{"formula": "Ce4ZrO10", "sg": "R-3m", "xc": "HSE06", "calculated Eg [eV]": 3.32}
{"formula": "monoclinic C8H15B9O2Ru", "sg": "P21", "xc": "HSE06", "calculated Eg [eV]": 4.24}
{"formula": "Rh6Zn5Ge", "sg": "Cmmm", "xc": "r2SCAN", "calculated Eg [eV]": 0.00}
{"formula": "CoZn6Pd", "sg": "P4/mmm", "case": "at 10 GPa", "xc": "LDA", "calculated Eg [eV]": 0.00}